Computed values

RhSi4P4 (space group No. 1)
functional: r2SCAN meta-GGA
interband ε2 (0.5 eV): 39
interband ε2 (0.75 eV): 15
interband ε2 (1 eV): 9.7
interband ε2 (1.25 eV): 6.7
interband ε2 (1.5 eV): 4.4
interband ε2 (2 eV): 2.2

LiGdPt4 (space group F-43m)
functional: r2SCAN meta-GGA
interband ε2 (3 eV): 13
interband ε2 (5 eV): 6.1

Al2PdY (space group No. 63)
functional: r2SCAN meta-GGA
interband ε2 (0.5 eV): 45
interband ε2 (0.75 eV): 29
interband ε2 (1 eV): 18
interband ε2 (1.25 eV): 26
interband ε2 (1.5 eV): 29
interband ε2 (2 eV): 18

Sc6NbIn5 (space group Cmmm)
functional: r2SCAN meta-GGA
interband ε2 (0.5 eV): 57
interband ε2 (0.75 eV): 33
interband ε2 (1 eV): 25
interband ε2 (1.25 eV): 25
interband ε2 (1.5 eV): 29
interband ε2 (2 eV): 21

Sb (space group No. 141)
functional: r2SCAN+rVV10
interband ε2 (3 eV): 5.6
interband ε2 (5 eV): 4.0

PdZrHf4 (space group No. 123)
functional: r2SCAN meta-GGA
interband ε2 (3 eV): 13
interband ε2 (5 eV): 8.4

Hf3TiAs2P2 (space group P3m1)
functional: r2SCAN meta-GGA
interband ε2 (0.5 eV): 50
interband ε2 (0.75 eV): 42
interband ε2 (1 eV): 36
interband ε2 (1.25 eV): 29
interband ε2 (1.5 eV): 21
interband ε2 (2 eV): 18

Nb4CS5 (space group C2/m)
functional: r2SCAN meta-GGA
interband ε2 (3 eV): 11
interband ε2 (5 eV): 11

VSrP (space group No. 129)
functional: r2SCAN+rVV10
interband ε2 (0.5 eV): 44
interband ε2 (0.75 eV): 18
interband ε2 (1 eV): 15
interband ε2 (1.25 eV): 16
interband ε2 (1.5 eV): 10
interband ε2 (2 eV): 12

Zn3Ag3Mg2 (space group No. 47)
functional: r2SCAN meta-GGA
interband ε2 (0.5 eV): 54
interband ε2 (0.75 eV): 24
interband ε2 (1 eV): 20
interband ε2 (1.25 eV): 23
interband ε2 (1.5 eV): 23
interband ε2 (2 eV): 18

Au2Pd6Y (space group No. 136)
functional: r2SCAN meta-GGA
interband ε2 (0.5 eV): 62
interband ε2 (0.75 eV): 37
interband ε2 (1 eV): 31
interband ε2 (1.25 eV): 24
interband ε2 (1.5 eV): 21
interband ε2 (2 eV): 17

BaIrSnGe (space group P4/nmm)
functional: r2SCAN meta-GGA
interband ε2 (0.5 eV): 8.1
interband ε2 (0.75 eV): 11
interband ε2 (1 eV): 15
interband ε2 (1.25 eV): 18
interband ε2 (1.5 eV): 19
interband ε2 (2 eV): 13

Sr2Au3In2 (space group Cmcm)
functional: r2SCAN meta-GGA
interband ε2 (3 eV): 11
interband ε2 (5 eV): 4.4

Cu3Mg2Si (space group No. 194)
functional: r2SCAN meta-GGA
interband ε2 (3 eV): 13
interband ε2 (5 eV): 5.6

Au3Mg2Ca3 (space group No. 193)
functional: r2SCAN meta-GGA
interband ε2 (0.5 eV): 70
interband ε2 (0.75 eV): 35
interband ε2 (1 eV): 35
interband ε2 (1.25 eV): 32
interband ε2 (1.5 eV): 21
interband ε2 (2 eV): 13

IrRh2Y (space group No. 166)
functional: r2SCAN meta-GGA
interband ε2 (3 eV): 18
interband ε2 (5 eV): 7.7

Sc6Ru5Sn (space group Immm)
functional: r2SCAN meta-GGA
interband ε2 (3 eV): 15
interband ε2 (5 eV): 12

Al5GaPd6 (space group No. 71)
functional: r2SCAN meta-GGA
interband ε2 (0.5 eV): 7.7
interband ε2 (0.75 eV): 2.3
interband ε2 (1 eV): 1.1
interband ε2 (1.25 eV): 0.66
interband ε2 (1.5 eV): 0.50
interband ε2 (2 eV): 0.83

Al8Fe4Ho (space group No. 139)
functional: r2SCAN meta-GGA
interband ε2 (3 eV): 15
interband ε2 (5 eV): 12

AlPt2Pa (space group No. 194)
functional: r2SCAN meta-GGA
interband ε2 (3 eV): 11
interband ε2 (5 eV): 10

Zn4Cu3 (space group No. 176)
functional: r2SCAN meta-GGA
interband ε2 (3 eV): 16
interband ε2 (5 eV): 4.8

Sc3RhIn2AlGe2 (space group Amm2)
functional: r2SCAN meta-GGA
interband ε2 (3 eV): 19
interband ε2 (5 eV): 9.2

PdY6Se3S2 (space group No. 12)
functional: r2SCAN meta-GGA
interband ε2 (0.5 eV): 64
interband ε2 (0.75 eV): 37
interband ε2 (1 eV): 25
interband ε2 (1.25 eV): 20
interband ε2 (1.5 eV): 10
interband ε2 (2 eV): 5.6

AgIn12Bi3 (space group P4/mmm)
functional: r2SCAN meta-GGA
interband ε2 (0.5 eV): 161
interband ε2 (0.75 eV): 105
interband ε2 (1 eV): 76
interband ε2 (1.25 eV): 51
interband ε2 (1.5 eV): 40
interband ε2 (2 eV): 21

BaRu4Ge4 (space group I4/m)
functional: r2SCAN meta-GGA
interband ε2 (0.5 eV): 34
interband ε2 (0.75 eV): 40
interband ε2 (1 eV): 34
interband ε2 (1.25 eV): 19
interband ε2 (1.5 eV): 20
interband ε2 (2 eV): 18

Y3Mg2Au3Zn (space group Amm2)
functional: r2SCAN meta-GGA
interband ε2 (0.5 eV): 72
interband ε2 (0.75 eV): 48
interband ε2 (1 eV): 29
interband ε2 (1.25 eV): 23
interband ε2 (1.5 eV): 17
interband ε2 (2 eV): 20

Y6GeAs2Se3 (space group No. 12)
functional: r2SCAN meta-GGA
interband ε2 (3 eV): 7.2
interband ε2 (5 eV): 7.6

Ag5TlTe4 (space group No. 71)
functional: r2SCAN+rVV10
interband ε2 (3 eV): 11
interband ε2 (5 eV): 7.4

BaRuGaP (space group P4/nmm)
functional: r2SCAN meta-GGA
interband ε2 (0.5 eV): 20
interband ε2 (0.75 eV): 28
interband ε2 (1 eV): 23
interband ε2 (1.25 eV): 20
interband ε2 (1.5 eV): 17
interband ε2 (2 eV): 9.6

Zn3RhSr4 (space group No. 25)
functional: r2SCAN meta-GGA
interband ε2 (0.5 eV): 62
interband ε2 (0.75 eV): 40
interband ε2 (1 eV): 30
interband ε2 (1.25 eV): 18
interband ε2 (1.5 eV): 12
interband ε2 (2 eV): 11

Al3InPd4La2 (space group No. 115)
functional: r2SCAN meta-GGA
interband ε2 (0.5 eV): 93
interband ε2 (0.75 eV): 58
interband ε2 (1 eV): 37
interband ε2 (1.25 eV): 26
interband ε2 (1.5 eV): 18
interband ε2 (2 eV): 11

CaLaMgAg (space group F-43m)
functional: r2SCAN meta-GGA
interband ε2 (3 eV): 7.0
interband ε2 (5 eV): 4.2